Simulation summary

Crystal & Symmetry & System & Theory & Remark & Result \\
\hline
cubic In2O3 & - & substitutional Ru on the In site (Ru_In), site 8a at 0 0 0, in the growth that favours it most & r2SCAN with HSE06 band edges & further charges may be stable & formation energy at the VBM for charge state +3 -2.82 eV; formation energy at the VBM for charge state +2 -3.52 eV; formation energy at the VBM for charge state +1 -1.87 eV \\
Sr3Te2S & #139 & S-on-Te antisite (S_Te), in the growth that favours it most & r2SCAN+rVV10 with HSE06 band edges & - & formation energy at the VBM for charge state +2 1.04 eV; formation energy at the VBM for charge state 0 0.14 eV \\
Ba2CaUO6 & C2/m & La on Ca's site, in the growth that favours it most & r2SCAN with HSE06 band edges & further charges may be stable & formation energy at the VBM for charge state +1 -2.70 eV; formation energy at the VBM for charge state 0 0.36 eV \\
ordered Hg0.25Cd0.75S & #215 & Hg-on-Cd antisite (Hg_Cd), in the growth that favours it most & r2SCAN+rVV10 with HSE06 band edges & - & formation energy at the VBM for charge state +2 0.13 eV; formation energy at the VBM for charge state 0 0.08 eV \\
InP & - & C interstitial (C_i), in the growth that favours it most & r2SCAN+rVV10 with HSE06 band edges & - & formation energy at the VBM for charge state +4 3.97 eV; formation energy at the VBM for charge state +3 4.07 eV; formation energy at the VBM for charge state +2 3.50 eV; formation energy at the VBM for charge state 0 4.56 eV; formation energy at the VBM for charge state -1 6.31 eV \\
InGa7O12 & P-1 & interstitial H, in the growth that favours it most & r2SCAN with HSE06 band edges & - & formation energy at the VBM for charge state +1 -2.21 eV; formation energy at the VBM for charge state 0 1.69 eV; formation energy at the VBM for charge state -1 6.19 eV \\
PdGeSeS2 & C2/m & S on Se's site, in the growth that favours it most & r2SCAN+rVV10 with HSE06 band edges & - & formation energy at the VBM for charge state 0 0.08 eV \\
Rb2GeS3 & #12 & substitutional N on the S site (N_S), site 4g at 0 0.26 0, in the growth that favours it most & r2SCAN+rVV10 with HSE06 band edges & - & formation energy at the VBM for charge state +3 2.44 eV; formation energy at the VBM for charge state +2 2.25 eV; formation energy at the VBM for charge state +1 2.36 eV; formation energy at the VBM for charge state 0 2.59 eV; formation energy at the VBM for charge state -1 4.27 eV \\
Hf2N2S & #71 & substitutional Dy on the Hf site (Dy_Hf), in the growth that favours it most & r2SCAN with HSE06 band edges & - & formation energy at the VBM for charge state 0 2.32 eV; formation energy at the VBM for charge state -1 2.34 eV \\
GaAl4P5 & Imm2 & Ga vacancy, in the growth that favours it most & r2SCAN with HSE06 band edges & further charges may be stable & formation energy at the VBM for charge state +3 1.04 eV; formation energy at the VBM for charge state +2 1.90 eV; formation energy at the VBM for charge state +1 2.60 eV; formation energy at the VBM for charge state 0 4.26 eV; formation energy at the VBM for charge state -1 4.81 eV; formation energy at the VBM for charge state -2 6.18 eV \\
TiGeO4 & #65 & substitutional Cl on the O site (Cl_O), site 4h at 0.2 0 0.5, in the growth that favours it most & r2SCAN with HSE06 band edges & further charges may be stable & formation energy at the VBM for charge state 0 3.17 eV \\